Calculated properties

Q: What does r2SCAN meta-GGA give for monoclinic O4 Rh1 Sb1 (P2₁/c, monoclinic)?
A: The 2p-projected electron count per O site in the occupied bands is 5.0 and the band center ε_2p − E_VBM of occupied O states is -5.02 eV.

Task: estimate the r2SCAN+rVV10 result for monoclinic I4 K1 Na1 Rb2 (P2/m, monoclinic).
Answer: 4p-projected electron count per Rb site in the occupied bands 6.0, band center ε_4p − E_VBM of occupied Rb states -9.49 eV, 3p-projected electron count per K site in the occupied bands 6.0, band center ε_3p − E_VBM of occupied K states -12.19 eV, 5p-projected electron count per I site in the occupied bands 5.7 and band center ε_5p − E_VBM of occupied I states -0.60 eV

Q: What does r2SCAN meta-GGA give for CaMgGa (Pnma)?
A: The 4s-projected electron count per Ga site in the occupied bands is 1.6, the barycentre of the filled part of the Ga 4s band referenced to the Fermi energy is -5.96 eV, the 4p-projected electron count per Ga site in the occupied bands is 3.6 and the barycentre of the filled part of the Ga 4p band referenced to the Fermi energy is -1.44 eV.

Q: What does r2SCAN+rVV10 give for monoclinic Cl5 In1 Pb1 Zn1 (C2/c, monoclinic)?
A: The 6s-projected electron count per Pb site in the occupied bands is 2.0, the band center ε_6s − E_VBM of occupied Pb states is -6.34 eV, the 6p-projected electron count per Pb site in the occupied bands is 1.2, the 3d-projected electron count per Zn site in the occupied bands is 10, the band center ε_3d − E_VBM of occupied Zn states is -5.92 eV and the 5s-projected electron count per In site in the occupied bands is 2.0.

Q: What does r2SCAN meta-GGA give for hexagonal Al3 In2 Rh1 Sc3 (P-62m, hexagonal)?
A: The 3d-projected electron count per Sc site in the occupied bands is 1.8, the barycentre of the filled part of the Sc 3d band referenced to the Fermi energy is -1.60 eV, the 4d-projected electron count per Rh site in the occupied bands is 8.4, the barycentre of the filled part of the Rh 4d band referenced to the Fermi energy is -2.70 eV, the 5s-projected electron count per In site in the occupied bands is 1.1 and the barycentre of the filled part of the In 5s band referenced to the Fermi energy is -6.11 eV.

Q: What does r2SCAN meta-GGA give for MoFeRh14 (P4/mmm)?
A: The 4d-projected electron count per Mo site in the occupied bands is 5.0, the barycentre of the filled part of the Mo 4d band referenced to the Fermi energy is -3.37 eV, the 3d-projected electron count per Fe site in the occupied bands is 6.4, the barycentre of the filled part of the Fe 3d band referenced to the Fermi energy is -3.68 eV, the 4d-projected electron count per Rh site in the occupied bands is 8.2 and the barycentre of the filled part of the Rh 4d band referenced to the Fermi energy is -3.08 eV.

Q: What does r2SCAN+rVV10 give for TiS3 (P21/m)?
A: The 3d-projected electron count per Ti site in the occupied bands is 2.7, the band center ε_3d − E_VBM of occupied Ti states is -2.69 eV, the 3p-projected electron count per S site in the occupied bands is 4.4 and the band center ε_3p − E_VBM of occupied S states is -3.44 eV.

Q: What does r2SCAN+rVV10 give for Cs3Rb(TeO3)2 (P-3m1)?
A: The 5p-projected electron count per Cs site in the occupied bands is 5.9, the band center ε_5p − E_VBM of occupied Cs states is -6.68 eV, the 4p-projected electron count per Rb site in the occupied bands is 5.9, the band center ε_4p − E_VBM of occupied Rb states is -8.62 eV, the 5s-projected electron count per Te site in the occupied bands is 1.2 and the band center ε_5s − E_VBM of occupied Te states is -7.92 eV.

Q: What does r2SCAN meta-GGA give for monoclinic Al3 Ca2 Cu2 (C2/m, monoclinic)?
A: The 3d-projected electron count per Cu site in the occupied bands is 9.7, the barycentre of the filled part of the Cu 3d band referenced to the Fermi energy is -3.71 eV, the 3p-projected electron count per Al site in the occupied bands is 2.8 and the barycentre of the filled part of the Al 3p band referenced to the Fermi energy is -2.83 eV.

Task: estimate the r2SCAN+U result for rhombohedral Bi1 Ni2 O6 Y1 (R3, rhombohedral).
Answer: 4d-projected electron count per Y site in the occupied bands 1.1, band center ε_4d − E_VBM of occupied Y states -3.21 eV, 6s-projected electron count per Bi site in the occupied bands 1.0, band center ε_6s − E_VBM of occupied Bi states -9.15 eV, 6p-projected electron count per Bi site in the occupied bands 1.1 and band center ε_6p − E_VBM of occupied Bi states -4.45 eV

Task: estimate the r2SCAN meta-GGA result for rocksalt scandium phosphide (Fm-3m, cubic).
Answer: 3d-projected electron count per Sc site in the occupied bands 1.8, 3p-projected electron count per P site in the occupied bands 4.1 and barycentre of the filled part of the P 3p band referenced to the Fermi energy -2.57 eV

Q: What does r2SCAN meta-GGA give for hexagonal Gd5 P12 Ru19 (P-62m, hexagonal)?
A: The 3p-projected electron count per P site in the occupied bands is 3.3 and the barycentre of the filled part of the P 3p band referenced to the Fermi energy is -5.06 eV.

Task: estimate the r2SCAN meta-GGA result for orthorhombic Ge6 Mn6 Sr1 (Cmmm, orthorhombic).
Answer: 3d-projected electron count per Mn site in the occupied bands 5.6, barycentre of the filled part of the Mn 3d band referenced to the Fermi energy -3.09 eV, 4s-projected electron count per Ge site in the occupied bands 1.6, barycentre of the filled part of the Ge 4s band referenced to the Fermi energy -8.75 eV, 4p-projected electron count per Ge site in the occupied bands 3.2 and barycentre of the filled part of the Ge 4p band referenced to the Fermi energy -3.19 eV

Q: What does r2SCAN+rVV10 give for monoclinic C₁₃H₁₂N₂O₂ (Cc, monoclinic)?
A: The 2p-projected electron count per N site in the occupied bands is 3.3 and the band center ε_2p − E_VBM of occupied N states is -4.58 eV.

Task: estimate the r2SCAN meta-GGA result for monoclinic C4 Cr16 Si1 (C2/m, monoclinic).
Answer: 3d-projected electron count per Cr site in the occupied bands 5.1, barycentre of the filled part of the Cr 3d band referenced to the Fermi energy -2.38 eV, 3p-projected electron count per Si site in the occupied bands 3.0, barycentre of the filled part of the Si 3p band referenced to the Fermi energy -4.31 eV, 2p-projected electron count per C site in the occupied bands 3.4 and barycentre of the filled part of the C 2p band referenced to the Fermi energy -4.92 eV

Q: What does r2SCAN+rVV10 give for C18H16IS8 (P-1)?
A: The 2p-projected electron count per C site in the occupied bands is 3.1, the 1s-projected electron count per H site in the occupied bands is 0.7, the barycentre of the filled part of the H 1s band referenced to the Fermi energy is -6.90 eV, the 3p-projected electron count per S site in the occupied bands is 3.9, the 5p-projected electron count per I site in the occupied bands is 5.7 and the barycentre of the filled part of the I 5p band referenced to the Fermi energy is -1.58 eV.